Calculated properties

* Pt6ZnIn [P4/mmm, tetragonal]: DFT (r2SCAN) V/N 15.5 Å^3/atom
* K8P2S [Immm]: r²SCAN+rVV10 shifted to the HSE06 gap static refractive index n(0) 2.23, electronic contribution to the dielectric constant 4.96, 589 nm refractive index 2.55, birefringence in the long-wavelength limit 0.067, Δn(589 nm) 0.353, direct optical absorption onset E_onset at 1 μm⁻¹ 1.51 eV
* HgGa2Po4 [I-4]: r²SCAN+rVV10 average QTAIM charge of Hg 0.01 e, average QTAIM charge of Ga 0.48 e, average QTAIM charge of Po -0.24 e
* Rb2Pm2NpS6 [C2/m, monoclinic]: r²SCAN+rVV10 shifted to the HSE06 gap static refractive index n(0) 2.09, electronic contribution to the dielectric constant 4.36, 589 nm refractive index 2.17, birefringence in the long-wavelength limit 0.157, Δn(589 nm) 0.192, Abbe number 16
* ordered Ba0.75Ca0.25O [Cmmm, orthorhombic]: DFT (r2SCAN) calculated min. direct gap 2.198 eV
* Tl3CdNi2F9 [P-3m1]: r²SCAN+U antiferromagnetic transition temperature 56 K, MFA critical temperature Tc 108 K, Curie–Weiss temperature -123 K, spin wave (SW) bandwidth WSW 27 meV, max. magnon speed 9.8 km s⁻¹, slowest magnon speed 6.8 km s⁻¹
* AgFe(CO3)2 [R-3]: r²SCAN+U mean Fe spin moment together with the spin it induces in its surroundings 5 Bohr magnetons
* C12H8MnN2O4 [C2/c]: r²SCAN+rVV10 N 2p electron count per atom (filled states) 3.2, normalized first moment of the occupied N 2p projected density of states about the VBM -5.01 eV, H 1s electron count per atom (filled states) 0.6, normalized first moment of the occupied H 1s projected density of states about the VBM -6.84 eV, Mn 3d electron count per atom (filled states) 5.2, normalized first moment of the occupied Mn 3d projected density of states about the VBM -1.55 eV
* Ba2GaSbS5 [Pnma, orthorhombic]: r²SCAN+rVV10 splitting of the top two valence bands 0.00 eV
* bcc Na (110)/spinel Mg2GeO4 (110) interface: r²SCAN+rVV10 (remark: this method failed a lab check: work of separation) interfacial work of separation 1.95 J/m2
* Ba5Ga2Sb [I4/mcm, tetragonal]: DFT (r2SCAN) V/N 40.6 Å^3/atom
* copper(I) sulfide (Cu2S) [P63/mmc, hexagonal]: HSE06 with spin-orbit coupling bandgap calculated using HSE06 with SOC 0.00 eV, E_inv (HSE06, negative for inverted bands) -0.18 eV
* PtSiSb [Pbca, orthorhombic]: HSE06 + spin-orbit coupling intrinsic σ/τ along c at 300 K 0.0012 ×10¹⁸ per Ω m s, intrinsic σ/τ along c at 600 K 0.14 ×10¹⁸ per Ω m s, intrinsic σ/τ along c at 900 K 0.92 ×10¹⁸ per Ω m s
* Cs2KTlAs2 [Ibam, orthorhombic]: r²SCAN+rVV10 V/N 36.7 Å^3/atom
* KTlUBr6 [P-31c, trigonal]: r²SCAN+U U local moment 1.97 Bohr magnetons
* CoGa2Al [Cmcm], (110) surface: DFT (r2SCAN) WF 4.36 eV
* Co4PdNi [P-6m2, hexagonal]: DFT (PBEsol) calculated band gap 0.00 eV
* TlPa2Cl8 [P-1]: r²SCAN+rVV10 average QTAIM charge of Tl 0.81 e, average QTAIM charge of Pa 2.39 e, average QTAIM charge of Cl -0.70 e
* Ca3PbSe4 [Cmmm, orthorhombic]: r²SCAN+rVV10 hull distance 19 meV/atom, atomisation energy per atom 4.47 eV per atom, theoretical density 4.99 g cm⁻³, heat of formation with spin-orbit effects included -1.870 eV per atom
* Y4AgIn [P4/mmm, tetragonal]: DFT (r2SCAN) width of the hyperbolic region 0.00 eV, average interband ε₂ between 800 and 2500 nm 30
* C14H12O5 [P-1, triclinic]: r²SCAN+rVV10 modulus of elasticity in shear 6.9 GPa, Young's modulus E 17.6 GPa, Poisson's ratio ν 0.27, theoretical density 1.54 g cm⁻³, bulk modulus 12.0 GPa, universal anisotropic index 3.9
* γ-brass Co2Zn11, (110) slab: DFT (r2SCAN) WF 4.45 eV
* C8H12N8O5 [P-1, triclinic]: r²SCAN+rVV10 shifted to the HSE06 gap refractive index at 589 nm in a direction 40° from the b axis 1.48, n(589 nm) at 26° from c 1.88, refractive index at 589 nm in a direction 48° from the a axis 1.99
* Sr3Ga2O6 [Pbcn, orthorhombic], temperature: 300: DFT (r2SCAN) lattice thermal conductivity along the most conductive direction at 300 K (BTE, r2SCAN) 1.50 W/m-K, directionally averaged lattice thermal conductivity κl at 300 K for a monoisotopic composition (Peierls–Boltzmann equation, r2SCAN) 1.29 W/m-K, r2SCAN BTE 4ph share of heat-carrying phonon scattering at T = 300 K 18.1 %, Λ50 at 300 K (phonon BTE, r2SCAN) 8.5 nm, lattice contribution to the thermal conductivity along a at 300 K (Boltzmann transport, r2SCAN functional) 1.50 W/m-K, BTE-calculated b-direction phonon thermal conductivity κph at 300 K in r2SCAN 0.93 W/m-K